DFT-r2SCAN run on orthorhombic Ba₅Ag₆ (#65) finished: R at λ = 450 nm = 49 %, R at λ = 550 nm = 58 %, R at λ = 633 nm = 56 %, R at λ = 650 nm = 56 %
r2SCAN with spin–orbit coupling run on tetragonal HfNbNi₂Si₄ (#99) finished: spin-only saturation magnetization μ₀M_s = 0.13 T
r2SCAN with spin–orbit coupling run on V5Cr4Ni (P4/mmm) finished: magnetocrystalline anisotropy constant = -0.28 MJ/m³, magnetocrystalline anisotropy energy = -0.024 meV per magnetic atom, spin-only saturation magnetization μ₀M_s = 0.06 T
r2SCAN+rVV10 shifted to the HSE06 gap run on orthorhombic Y₂SnSe₄ (#63) finished: zero-frequency electronic refractive index = 2.87, clamped-ion dielectric permittivity ε(∞) = 8.23, index of refraction n for 589 nm light = 3.31, Δn(λ → ∞) = 0.190, birefringence at 589 nm = 0.183, photon energy hν at the 1 per micron onset of direct absorption = 2.10 eV